{"formula": "trigonal SiC", "sg": "P3m1", "case": "+3% biaxial strain in (112̄0), no Poisson relaxation", "xc": "Tersoff (force field)", "softest optical mode frequency at q = 0 (negative if unstable) [cm-1]": 189.2}
{"formula": "tetragonal ordered Cd₀.₆Zn₀.₄Te", "sg": "I4̄m2", "xc": "PET-OMat-S (machine-learned potential)", "softest optical mode frequency at q = 0 (negative if unstable) [cm-1]": 31.52}